We ran r2SCAN on Ba4Ti11O26 (P1) and found that its refractive index for light polarized at θ = 81° from z and φ = 90° from x is 2.125, its refractive index for light polarized at θ = 80° from z and φ = −2° from x is 2.233 and its refractive index for light polarized at θ = 14° from z and φ = −136° from x is 2.274.
When K2SmP2S7 (C2) is calculated with r2SCAN and r2SCAN+rVV10, the refractive index for light polarized at θ = 5° from z and φ = 180° from x is 1.851, the n_b is 2.080 and the refractive index for light polarized at θ = 85° from z and φ = 0° from x is 2.144.
When BaSi6ON8 (Imm2) is calculated with r2SCAN, the refractive index for light polarized along the a axis is 1.986, the n_b is 1.992 and the refractive index n_c (E ∥ c) is 2.001.
We ran r2SCAN and r2SCAN+rVV10 on Cu2GaAlTe4 (I-4) and found that its refractive index for light polarized perpendicular to the c axis is 3.163 and its refractive index n_c (E ∥ c) is 3.160.
We ran r2SCAN on GeSi (P-6m2) and found that its refractive index for light polarized perpendicular to the c axis is 3.518 and its refractive index n_c (E ∥ c) is 3.693.
We ran r2SCAN on Mg2SeS (I-42d) and found that its refractive index for light polarized perpendicular to the c axis is 2.003 and its refractive index n_c (E ∥ c) is 2.005.
We ran r2SCAN on Ba2Zn2O2TeSe (P3m1) and found that its refractive index for light polarized perpendicular to the c axis is 2.384 and its refractive index n_c (E ∥ c) is 2.095.
We ran r2SCAN on WMoO6 (R3m) and found that its refractive index for light polarized perpendicular to the c axis is 2.342 and its refractive index n_c (E ∥ c) is 2.129.
We ran r2SCAN on Be2Sn2AsP3 (C2) and found that its refractive index for light polarized at θ = 78° from z and φ = 0° from x is 3.125, its n_b is 3.227 and its refractive index for light polarized at θ = 12° from z and φ = 180° from x is 3.239.
We ran r2SCAN on KH4C2PO6 (P21) and found that its refractive index for light polarized at θ = 62° from z and φ = 180° from x is 1.485, its n_b is 1.528 and its refractive index for light polarized at θ = 28° from z and φ = 0° from x is 1.544.